Calculated properties

Within r2SCAN+rVV10, K2Er2PaS6 [C2/m] is found to have an electron DOS effective mass of 1.7 m_e, a N$_{C}$ (300 K) of 5.5e+19 per cm³, a gap to the next-higher conduction band in the same spin channel of 0.06 eV, an energy offset to the CBM of the other spin channel of 0.11 eV, a hole density-of-states effective mass of 11 m_e and a hole effective density of states (Nv) at 300 K of 9.5e+20 per cm³.
K2NbBr2Cl4 [C2/m] was studied in r2SCAN+rVV10, where its electron DOS effective mass equals 1.5 m_e, its N$_{C}$ (300 K) equals 4.7e+19 per cm³, its gap to the next-higher conduction band in the same spin channel equals 0.04 eV, its energy offset to the CBM of the other spin channel equals 0.45 eV, its valence-band hole effective mass equals 1.8 m_e and its hole density-of-states effective mass equals 1.1 m_e.
Within r2SCAN+U, Li$_{4}$Mn$_{3}$Sb(PO$_{4}$)$_{4}$ [P1] is found to have an electron DOS effective mass of 5.2 m_e, a N$_{C}$ (300 K) of 3e+20 per cm³, a gap to the next-higher conduction band in the same spin channel of 1.52 eV, an energy offset to the CBM of the other spin channel of 1.20 eV, a valence-band hole effective mass of 7.9 m_e and a hole density-of-states effective mass of 4.0 m_e.
NiCo$_{2}$F$_{6}$ [P4$_{2}$/mnm] was studied in r2SCAN+U, where its electron DOS effective mass equals 38 m_e, its N$_{C}$ (300 K) equals 5.9e+21 per cm³, its gap to the next-higher conduction band in the same spin channel equals 0.10 eV, its valence-band hole effective mass equals 18 m_e, its hole density-of-states effective mass equals 18 m_e and its hole effective density of states (Nv) at 300 K equals 1.9e+21 per cm³.